| Compound | Space group | System | Functional | Remark | Result |
|---|---|---|---|---|---|
| TaIr5 | Cmmm, orthorhombic | +0.75% biaxial strain in the (001) plane | r2SCAN | - | average DOS within approximately ±0.2 eV of the Fermi level 0.568 states/eV per atom; strain energy per atom 3.330 meV per atom; average of the two in-plane principal stresses (tension taken as positive) 4.618 GPa |
| Y5P4S | I4/m | - | r2SCAN | - | resistivity temperature coefficient α at 300 K 0.39 % per K; volume resistivity at 77 K 1.6 micro-ohm cm; ρ_wire (8 nm, 300 K, best of three axes) 38 micro-ohm cm; current-weighted MFP at 300 K 19 nm; Drude momentum relaxation time at 300 K 23 fs; electronic thermal conductivity from the Wiedemann–Franz law at 300 K 46 W m-1 K-1 |
| Sr2MnO3F | P4/nmm, tetragonal | at 300 K | r²SCAN+U | - | median speed of heat-carrying phonons along the lowest-κ direction 2.4 km s⁻¹; median lifetime of heat-carrying phonons along the direction of lowest thermal conductivity 8.5 ps |
| Zr3TaN4 | Pmm2, orthorhombic | - | r2SCAN | - | average DOS within approximately ±0.2 eV of the Fermi level 0.341 states/eV per atom |
| Zr2Au3Ga | Fmmm, orthorhombic | - | r2SCAN | - | closest Au–Ga contact distance 2.58 angstrom; shortest Zr–Zr distance 2.91 angstrom |
| NiPtAu2Sn6 | P21/c | - | r2SCAN | - | Fermi-level density of states g(E_F) in the presence of SOC 0.36 per eV per atom |
| K3UO4 | P2/c | - | HSE06 | - | maximum absolute site-projected moment within U spheres 0.86 Bohr magnetons |
| CaAgZnSi2 | I-4m2, tetragonal | -1.5% biaxial strain in the (001) plane | r2SCAN | - | min. optical phonon freq. at Γ (imag. as negative) 97.77 cm⁻¹ |
| Ga4Sb3As | P-43m, cubic | manganese replacing gallium (Mn_Ga) | r²SCAN+rVV10 with HSE06 band edges | further charges may be stable | unpaired electron count at charge -1 5 |
| TaNi4Ir | F-43m, cubic | - | r²SCAN + SOC | - | orbital moment μ_L of Ta for spins parallel to the a axis 0.003 Bohr magnetons; orbital moment μ_L of Ni for spins parallel to the a axis 0.010 Bohr magnetons; orbital moment μ_L of Ir for spins parallel to the a axis 0.075 Bohr magnetons |
| CdBe4Te5 | I-4, tetragonal | - | DD-r²SCANH with spin-orbit coupling | - | DD-r2SCANH minimum direct gap minus fundamental gap 0.68 eV |
| TaPt | Amm2, orthorhombic | - | r2SCAN | - | min. optical phonon freq. at Γ (imag. as negative) 76.59 cm⁻¹ |
| Li4PdCrO6 | C2 | - | r2SCAN | - | E_hull 50 meV per atom; E_coh 4.41 eV atom⁻¹; mass per unit volume 4.49 g/cm³ |
| Y2BiO2 | I4/mmm, tetragonal | - | PBEsol | - | enthalpy of formation -2.8 eV atom⁻¹ |
| Ca6HfO8 | Fm-3m, cubic | at 600 K | r2SCAN | - | median mean free path of heat carriers 22 nm; median phonon group velocity (heat-carrying modes) 3.8 km s⁻¹; thermal-conductivity-weighted median phonon lifetime 5.1 ps |
| ZnGe2O5 | P21/c, monoclinic | - | the study of doping limits (r²SCAN, against HSE06's band edges) | - | p-type doping limit above the VBM 1.40 eV; n-type doping limit (E_CBM − E_F) -0.29 eV |
| 1:2 ordered perovskite Ba3MgTa2O9 | - | negative charge carriers (e⁻) | r²SCAN + SOC | - | peak τ-scaled power factor σS²/τ at 300 K 12 ×10¹⁰ W/(m K² s); peak τ-scaled power factor σS²/τ at 600 K 34 ×10¹⁰ W/(m K² s); peak τ-scaled power factor σS²/τ at 900 K 53 ×10¹⁰ W/(m K² s) |
| Cu2SnO3 | Imm2 | - | r2SCAN | - | DOS at the Fermi level 0.18 per eV per atom |
| melilite-type Ca2Al2GeO7 | - | - | r2SCAN | - | modulus of rigidity 52 GPa; modulus of elasticity in tension 134 GPa |
| LiLu(CO3)2 | R-3 | - | r2SCAN | - | 2p orbital population per O atom (occupied states) 4.8; occupied O 2p band centre relative to the VBM -3.20 eV |
| Ge4Te3Se | R3m, rhombohedral | - | r²SCAN+rVV10 | - | tellurium electric field gradient (V_zz) 3.04 ×10²¹ V/m²; Te quadrupolar asymmetry parameter η_Q 0.81; selenium electric field gradient (V_zz) -8.20 ×10²¹ V/m²; Se quadrupolar asymmetry parameter η_Q 0.00 |
| Sr4RuO6 | R-3c, rhombohedral | at 600 K | r2SCAN | - | phononic part of the thermal conductivity 2.4 W m-1 K-1; monoisotopic lattice thermal conductivity 2.4 W m-1 K-1; phonon thermal conductivity for a grain size of 100 nm 2.0 W m-1 K-1; thermal diffusivity of the lattice 0.88 mm²/s; volumetric specific heat at constant volume 2.68 MJ/(m³ K); mode-heat-capacity-weighted average anharmonic linewidth as a percentage of frequency 4.6 |
| Sn6SSeTe4 | Cm, monoclinic | - | r2SCAN | doubtful: it relaxed to a cell whose proportions differ from the given one's by over 8% | theoretical band gap 0.8 eV |
| Li2MnSiO4 | Pc, monoclinic | - | r²SCAN+U | - | average phonon frequency of the Li atoms 413 cm⁻¹; average phonon frequency of the Mn atoms 203 cm⁻¹; average phonon frequency of the Si atoms 578 cm⁻¹; average phonon frequency of the O atoms 481 cm⁻¹ |